Simulation summary

CaMn2O4 (space group Pbcm), at 300 K by r2SCAN+U -> median mean free path of heat-carrying phonons 24 nm, κ-weighted median phonon speed 3.6 km/s, median relaxation time of heat-carrying phonons 5.5 ps
dicobalt chloride trihydroxide (space group No. 12), absolute temperature 300 K by r2SCAN+U -> median mean free path of heat-carrying phonons 24 nm, κ-weighted median phonon speed 2.9 km/s, median relaxation time of heat-carrying phonons 7.4 ps